Computed values

Pd₂RhSc₆ in Immm was studied in DFT (r2SCAN), where its E_hull equals 65 meV per atom, its cohesion energy equals 4.82 eV per atom, its density of states at the Fermi level equals 0.80 per eV per atom, its band-structure Sommerfeld coefficient γ_band equals 17.01 mJ/(mol K²) and its volumetric mass density equals 5.37 g/cc. Within DFT (r2SCAN), Mn2Au6Ga in P42/mnm is found to have an E_hull of 31 meV per atom, a cohesion energy of 3.54 eV per atom, a density of states at the Fermi level of 0.32 per eV per atom, a band-structure Sommerfeld coefficient γ_band of 6.75 mJ/(mol K²), a volumetric mass density of 15 g/cc and a ΔH_f (incl. SOC) of -0.232 eV per atom. Within DFT (r2SCAN), GaZn₂Co₅B₂ in P4/mbm is found to have an E_hull of 68 meV per atom, a cohesion energy of 4.29 eV per atom, a density of states at the Fermi level of 0.39 per eV per atom, a band-structure Sommerfeld coefficient γ_band of 9.1 mJ/(mol K²) and a volumetric mass density of 8.49 g/cc. Co₂CsS₂ in I4/mmm was studied in DFT (r2SCAN), where its E_hull equals 46 meV per atom, its cohesion energy equals 3.93 eV per atom, its density of states at the Fermi level equals 0.45 per eV per atom, its band-structure Sommerfeld coefficient γ_band equals 5.25 mJ/(mol K²) and its volumetric mass density equals 5.03 g/cc. Within DFT (r2SCAN), Sn₂Pd₃Ba₃ in Pnma is found to have an E_hull of 26 meV per atom, a cohesion energy of 3.88 eV per atom, a density of states at the Fermi level of 0.47 per eV per atom, a band-structure Sommerfeld coefficient γ_band of 8.80 mJ/(mol K²), a volumetric mass density of 6.68 g/cc and a ΔH_f (incl. SOC) of -0.760 eV per atom. Al₁₁Hf₅ in P4mm was studied in DFT (r2SCAN), where its E_hull equals 73 meV per atom, its cohesion energy equals 4.88 eV per atom, its density of states at the Fermi level equals 0.32 per eV per atom, its band-structure Sommerfeld coefficient γ_band equals 12.0 mJ/(mol K²), its volumetric mass density equals 7.13 g/cc and its ΔH_f (incl. SOC) equals -0.420 eV per atom. Y3Au4Ga4 in Immm was studied in DFT (r2SCAN), where its E_hull equals 31 meV per atom, its cohesion energy equals 4.17 eV per atom, its density of states at the Fermi level equals 0.39 per eV per atom, its band-structure Sommerfeld coefficient γ_band equals 10.1 mJ/(mol K²), its volumetric mass density equals 9.91 g/cc and its ΔH_f (incl. SOC) equals -0.801 eV per atom. Within DFT (r2SCAN), RhCr₅ in P4/mmm is found to have an E_hull of 79 meV per atom, a cohesion energy of 3.78 eV per atom, a density of states at the Fermi level of 0.69 per eV per atom, a band-structure Sommerfeld coefficient γ_band of 9.72 mJ/(mol K²) and a volumetric mass density of 7.59 g/cc.